Calculated properties

| Formula | Space group | Functional | Remark | Result |
|---|---|---|---|---|
| rutile tantalum dioxide | #136 | DFT (r2SCAN) | - | total spin moment 0.00 μB per formula unit |
| K2Y2US6 | #12 | r2SCAN+rVV10 | - | magnetic moment per formula unit 0.00 μB |
| BaLa2Se4 | C2/m | HSEsol | - | total magnetic moment per formula unit 0.00 μB |
| TaV2C | #194 | DFT (r2SCAN) | - | net moment per formula unit 0.00 μB |
| Rb3MnO4 | #121 | PBEsol+SOC | other calculations of this phase find no net moment | M_tot 2.00 μB per formula unit |
| GaHf2N3 | #166 | DFT (r2SCAN) | - | magnetic moment 0.00 μB per formula unit |
| potassium silver nitrate | #148 | r2SCAN+rVV10 | - | magnetic moment 0.00 μB/formula unit |
| Eu2NiO4 | I4/mmm | r2SCAN+rVV10 | the magnetic order is undecided | net magnetic moment 14.0 μB per formula unit |
| CsCl-type ScCo | - | DFT (r2SCAN) | - | magnetic moment per formula unit 0.20 μB |
| MgHg3S4 | #121 | r2SCAN+rVV10 | - | total magnetic moment per formula unit 0.00 μB |
| BaSr2V3O9 | #20 | DFT (r2SCAN) | another spin order may be lower | total spin moment 3.0 μB/formula unit |
| CuCo2As2O8 | #1 | PBE+U | another spin order may be lower | net magnetic moment 1.00 μB/formula unit |
| Ni3In | #221 | DFT (r2SCAN) | - | net magnetic moment 0.93 μB per formula unit |
| BaCo2P2 | I4/mmm | DFT (r2SCAN) | the magnetic order is undecided | net moment 1.03 μB/formula unit |
| Li7GaSi2 | R3m | DFT (r2SCAN) | - | total spin moment 0.00 μB/formula unit |
| Fe4BeP | P-3m1 | DFT (r2SCAN) | - | magnetic moment 8.20 μB/formula unit |
| SrEr2O4 | #62 | DFT (r2SCAN) | 4f moments left out | M_tot 0.00 μB per formula unit |
| Tl3NbTe4 | #121 | r2SCAN+rVV10 | - | total spin moment per formula unit 0.00 μB |
| PdPt4Ni3 | I4/mmm | WC | another spin order may be lower | total magnetic moment per formula unit 3.74 μB |
| Sc2Fe7 | #12 | DFT (r2SCAN) | another spin order may be lower | magnetic moment 15.02 μB/formula unit |
| sodium hexachloromolybdate(III) | #163 | r2SCAN+rVV10 | - | total magnetic moment per formula unit 0.00 μB |
| NdScN2 | R-3m | DFT-PBE | 4f moments left out | total magnetic moment per formula unit 0.00 μB |
| Ni3PtAu2Cu9 | Cm | DFT-PBEsol | another spin order may be lower | net magnetic moment 0.70 μB per formula unit |
| PdVSe5 | Cmcm | r2SCAN+rVV10 | - | net magnetic moment 0.00 μB per formula unit |